At the DFT-r2SCAN level, Na₃Ga₂(PO₄)₂F₃ (space group Cmcm) (element: Na) shows a binding energy of the loosest Na atom of 5.09 eV, a voltage for the loosest Na atom of 5.09 V, a volume that the loosest Na atom takes up of 0.1 Å³, a change of the cell's net moment with one Na atom removed of 0.99 μB and a voltage at which the first Na leaves of 5.09 V.